DFT results

YCo6P4 (space group P-6m2) | DFT-r2SCAN | shear modulus of elasticity: 107 GPa | Young's modulus: 271 GPa | Poisson's ratio: 0.27 | density: 7.30 g/cm³ | hydrostatic bulk modulus: 200 GPa | universal anisotropic index: 0.15
BaPb$_2$F$_6$ (space group C2/m, no. 12) | DFT-r2SCAN | ΔE$_{hull}$: 101 meV/atom | atomization energy per atom: 4.44 eV/atom | density: 5.55 g/cm³ | ΔH$_f$ (incl. SOC): -2.916 eV/atom
Sn$_2$O(CO$_3$) (space group P2$_1$2$_1$2$_1$, no. 19) | DFT-r2SCAN | energy spacing of the two uppermost valence bands: 0.00 eV
Ra2AgO3 (space group Immm) | DFT-r2SCAN | unscreened Drude plasma energy: 2.50 eV | unscreened plasma energy (minimum over polarisation directions): 0.12 eV | ħω of the lowest plasmon: 1.96 eV | onset of interband transitions: 2.36 eV | above-plasmon transparency window width: 0.40 eV | solar-weighted absorptance of an optically thick sample: 69 %
Be$_3$SiAs$_2$Te$_2$ (space group P-4m2, no. 115) | DFT-r2SCAN | net magnetic moment μ: 0.00 Bohr magnetons per atom
InAl$_2$B$_2$As$_5$ (space group Cm, no. 8) | DFT-PBEsol (remark: doubtful: the gap is so narrow that the bands may be crossed or inverted) | calculated smallest direct gap: 0.065 eV
Ag$_2$Zn$_8$Ga(001) slab (space group C2/m, no. 12), film thickness 6.3 Å | DFT-r2SCAN (remark: doubtful) | electronic density of states near the Fermi level (within about 0.2 eV): 0.250 states/eV per atom
Hf$_4$FeC$_3$P$_2$ (space group P2$_1$/m, no. 11) | DFT-r2SCAN | density: 10.70 g/cm³ | energy relative to competing phases: 48 meV/atom | atomization energy per atom: 6.95 eV/atom | DOS at the Fermi level: 0.24 per eV per atom
ZrVGe$_2$ (space group P2$_1$/m, no. 11) | DFT-r2SCAN | net magnetic moment μ: 0.00 Bohr magnetons per atom
LaOsSi (space group P4/nmm, no. 129) | DFT-r2SCAN | unscreened Drude plasma energy: 3.49 eV | unscreened plasma energy (minimum over polarisation directions): 3.33 eV | ħω of the lowest plasmon: 7.68 eV | solar-weighted absorptance of an optically thick sample: 54 % | visible transmittance T$_{vis}$ at a film thickness of 10 nm: 31 % | spectral width of the indefinite-permittivity range: 0.00 eV
Mn$_2$IrO$_4$ (space group P2/m, no. 10) | DFT (LDA) | electronic density of states near the Fermi level (within about 0.4 eV): 0.271 states/eV per atom | spin polarization near the Fermi level: 31.76 % | max. atomic spin moment m$_s$: 4.346 μ_B
L12 Ni$_3$Fe, -1.2% biaxial strain parallel to (001) | EAM (force field) | strain energy: 1.682 meV/atom | average in-plane stress (tensile positive): -2.111 GPa
CaY$_4$Mg$_3$Al$_4$Hf$_4$O$_{24}$ (space group I-4, no. 82) | DFT-r2SCAN | V/N: 12.1 A^3/atom
Pb$_6$TeO$_{12}$(01-12) slab (space group R3, no. 146) | DFT-r2SCAN | surface energy σ: 0.46 J/m2
PrErCu$_2$O$_2$S$_2$ (space group P4mm, no. 99) | DFT-r2SCAN (remark: 4f levels left out) | ΔE$_{hull}$: 33 meV/atom | density: 7.03 g/cm³
Zr$_2$AuAg (space group Pmm2, no. 25) | HSE12s+SOC | electronic density of states near the Fermi level (within about 0.2 eV): 0.750 states/eV per atom | average Fermi velocity: 4.247 10⁵ m/s
Ti3Au on Ga2AsSb(001) | DFT-r2SCAN | areal energy density of the interface: -0.14 J/m2
P63/mmc Ti3AlC2(0001) on F-43m AlSb(100) | r2SCAN+rVV10 with HSE06 band edges (remark: this method failed a lab check: a barrier's change between two metals on one substrate) | Schottky barrier to the conduction band: 0.728 eV | Schottky barrier to the valence band: 0.826 eV
Zr$_x$Th$_{1-x}$Ge$_2$ (x = 0.75) (space group Cmcm, no. 63), disordered solid solution | DFT-r2SCAN | mean nearest-neighbor Zr–Ge bond distance: 2.95 angstrom | mean nearest-neighbor Th–Ge bond distance: 3.05 angstrom
Ca$_6$GaN$_5$ (space group P6$_3$/mcm, no. 193), V$_{N}$, 4d position, fractional coordinates 1/3, 2/3, 0 | DFT-HSE06 (remark: further charges may be stable) | trap level E$_t$ − E$_v$ (+3/+2): 0.12 eV | trap depth E$_c$ − E$_t$ (+3/+2): 1.51 eV | trap level E$_t$ − E$_v$ (+2/+1): 1.15 eV | trap depth E$_c$ − E$_t$ (+2/+1): 0.48 eV | trap level E$_t$ − E$_v$ (+1/0): 1.60 eV | trap depth E$_c$ − E$_t$ (+1/0): 0.03 eV
Ge5S2Se2Te (space group Cm), (010) surface, 7.8 Å film | DFT-PBEsol | calculated electronic band gap: 0.76 eV
Tl8NpSe6 (space group R-3) | r2SCAN+rVV10 | ΔE$_{hull}$: 24 meV/atom | atomization energy per atom: 3.34 eV/atom | density: 8.25 g/cm³ | ΔH$_f$ (incl. SOC): -0.613 eV/atom
P4/mbm Nb3Si2(111) on C2/m AlNbO4(20-1) | r2SCAN+rVV10 | shortest interfacial contact distance: 2.09 angstrom | interfacial dipole shift: 1.45 eV
Hf$_2$ON$_2$ (space group P1, no. 1) | DFT-r2SCAN | ΔE$_{hull}$: 72 meV/atom | atomization energy per atom: 7.43 eV/atom | density: 11.29 g/cm³ | ΔH$_f$ (incl. SOC): -2.393 eV/atom